Simulation summary

When HfAgNiAl (P63mc) (on the lattice of HfPdNiAl) is calculated with HSE06 hybrid DFT, the theoretical band gap is 0.00 eV. We ran DFT (PBEsol) on Tl2PdHgCl6 (C2/m) (+1.5% shear strain between [001] and [010]) and found that its lowest optical phonon at the zone centre (negative if imaginary) is 24.12 cm⁻¹, its mean electronic relative permittivity is 4.601 and its long-wavelength refractive index (mean over directions) is 2.145. When K2B2Se7 (C2/c) (at 600 K) is calculated with r²SCAN+rVV10, the median free path (heat carriers) is 9.5 nm, the median speed (heat carriers) is 1.5 km/s and the median lifetime (heat carriers) is 5.4 ps. We ran r2SCAN meta-GGA on CuAu3Ge (P21/m) and found that its unscreened plasma energy of free electrons is 5.74 eV, its least unscreened plasma energy over polarisations is 4.22 eV, its lowest plasmon is 12.70 eV, its plasmonic quality −ε1/ε2 at 633 nm is 0.49, its sunlight absorbed by an opaque piece is 31 % and its daylight through a 10 nm film is 20 %.